Calculated properties

With r2SCAN, we obtain for the W 4f XPS peak of WO3 [P21/c] (reference: tungsten, in space group 229) a binding energy from the valence band top of 33.05 eV, a binding energy shift of 1.65 eV, an initial state part of the shift of 0.21 eV and a screening part of the shift of 1.44 eV.
Calculations on the Bi 4f XPS peak of BiKO3 [Pn-3] (reference: bismuth, in space group 166) with r2SCAN yield a binding energy from the valence band top of 156.42 eV, a binding energy shift of -0.58 eV, an initial state part of the shift of -1.77 eV and a screening part of the shift of 1.19 eV.
With r2SCAN, we obtain for the Ga 2p XPS peak of ordered Ga0.75Al0.25P [P-43m] (reference: gallium, in space group 64) a binding energy from the valence band top of 1116.36 eV, a binding energy shift of -0.04 eV, an initial state part of the shift of -0.72 eV and a screening part of the shift of 0.68 eV.
Calculations on the Mo 3d5/2 XPS peak of MoInMgO4 [Imma] with HSE06 yield a binding energy from the valence band top of 227.43 eV.
With HSE06, we obtain for the O 1s XPS peak of dehydroxylated pyrophyllite (Al2Si4O11) [P-1] a binding energy from the valence band top of 528.99 eV.
With r2SCAN, we obtain for the O 1s XPS peak of β-Ca2SiO4 (reference: IrO2, in space group 136) a binding energy from the valence band top of 528.56 eV, a binding energy shift of -1.44 eV, an initial state part of the shift of -3.88 eV and a screening part of the shift of 2.44 eV.
Calculations on the Sr 3d5/2 XPS peak of MoCoSr2O6 [C2/m] with HSE06 yield a binding energy from the valence band top of 130.61 eV.
With HSE06, we obtain for the Te 3d5/2 XPS peak of ordered Cd0.25Zn0.75Te [P-43m] a binding energy from the valence band top of 569.05 eV.
With HSE06, we obtain for the Ge 3d5/2 core level of LiNbO3-type ZnGeO3 [R3c] a binding energy from the valence band top of 28.64 eV.
Calculations on the S 2p XPS peak of β-SnS (reference: 2H-TaS2, in space group 194) with r2SCAN yield a binding energy from the valence band top of 161.28 eV, a binding energy shift of 0.47 eV, an initial state part of the shift of 0.50 eV and a screening part of the shift of -0.03 eV.
Calculations on the Cu 2p core level of SrCu2O2 [I41/amd] (reference: copper, in space group 225) with r2SCAN yield a binding energy from the valence band top of 932.53 eV, a binding energy shift of -0.17 eV, an initial state part of the shift of -1.21 eV and a screening part of the shift of 1.04 eV.
Calculations on the Zr 3d core level of ZrMo2O8 [Pmn21] (reference: zirconium, in space group 194) with r2SCAN yield a binding energy from the valence band top of 179.61 eV, a binding energy shift of 0.81 eV, an initial state part of the shift of -1.47 eV and a screening part of the shift of 2.28 eV.